First-principles data

- Mg3Al on amorphous HfSiO4: r2SCAN with HSE06 band edges (remark: a learned potential made the glass; doubtful) ΦBp 5.14 eV
- Cu2CdGeSe3S [Cm, No. 8]: r2SCAN electron effective mass at 13° from c* 0.072 m_0, effective mass of electrons along the crystallographic b axis 0.088 m_0, effective electron mass at 13° to the a direction 0.090 m_0
- Pd5In2Sn [I4/mmm]: r2SCAN volume-specific absorption cross-section σ_abs/V of a small sphere in H₂O (400–700 nm) 27 μm²/μm³, volume-specific absorption cross-section σ_abs/V of a small sphere in H₂O (700–1350 nm) 5.1 μm²/μm³
- La4GaGe2 [I-42d, No. 122]: r2SCAN net magnetic moment μ 0.00 μ_B/atom
- Li4Ca3Si2N6 [C2/m]: an estimate of Ce³⁺'s light (r2SCAN+U ΔSCF and a learned potential's force constants) estimated Ce³⁺ Stokes shift 0.21 eV, estimated PL linewidth of each Ce(III) doublet component at T = 300 K 200 meV
- Pm-3n V3Sb(100) on P42/nmc ZrO2(001): r2SCAN+rVV10 (remark: this method failed a lab check: work of separation) work of separation W_sep 2.22 J m-2
- Sc3Pd4Cu [R-3m, No. 166]: r2SCAN resistivity × MFP, worst axis 10.9 ×10⁻¹⁶ Ω m²
- calcite-type scandium borate, zirconium dopant on a scandium site: r2SCAN with HSE06 band edges (remark: further charges may be stable) unpaired-spin count for q = +1 0.00, unpaired-spin count for q = 0 1
- Mg3Rh2PdIn3 [P-62m, No. 189]: r2SCAN (remark: metallic, and in good metals electrons carry most of the heat) electronic part of the thermal conductivity at 300 K derived from the electrical resistivity via the W–F law 42 W/mK, bulk modulus divided by modulus of rigidity 2.56, longitudinal wave velocity 4.52 km s⁻¹, transverse sound velocity 2.29 km s⁻¹, average sound speed v_avg 2.57 km s⁻¹, characteristic Debye temperature Θ 293 K, κL,min 0.75 W/mK
- Cd3Hg3S2Te4 [P3m1, No. 156]: LDA (remark: doubtful: it includes the strain energy of another functional's geometry) formation enthalpy -0.29 eV per atom
- Fe3Rh4Ir2 [C2/m, No. 12]: r2SCAN per-atom electron population of the occupied Fe(3d) states 6.5, Fe 3d-band center vs. EF (occupied states) -3.45 eV, per-atom electron population of the occupied Rh(4d) states 8.3, Rh 4d-band center vs. EF (occupied states) -2.99 eV, per-atom electron population of the occupied Ir(5d) states 7.9, Ir 5d-band center vs. EF (occupied states) -3.57 eV
- Sr3WO6 [R-3], F on O's site, site 18f at 0.03 0.18 0.41: r2SCAN with HSE06 band edges (remark: further charges may be stable) unpaired-spin count for q = +1 0.00, unpaired-spin count for q = 0 1
- non-crystalline InGeSe (atomic ratio In:Ge:Se = 14:40:46): r2SCAN+rVV10 (remark: a learned potential made the glass) dens. 5.19 g/cm3
- CuGeAsTe [R3m, No. 160]: PBEsol+SOC electron-phonon interaction constant λel-ph 0.31, partial λ of the lowest three phonon branches relative to λ_tot 44 %, Tc 0.00 K, anisotropic Tc 0.00 K, renormalized Sommerfeld coefficient γ0(1 + λep) 3.5 mJ/(K² mol of formula units), total density of states at EF (spin up + spin down) 0.28 per eV per atom
- Ba3Bi2Sb4 [C2/m, No. 12]: r2SCAN+rVV10 real part of the relative permittivity at 633 nm 3.7, absorptive part ε2 of the complex permittivity for 633 nm light 13
- BiP (bismuth phosphide) [Pnma, No. 62], 0.5 GPa: PBEsol mass per unit volume 8.344 g/cm3, ⟨dNN⟩ 2.877 Å, shortest Bi–X distance (X any atom) 2.877 Å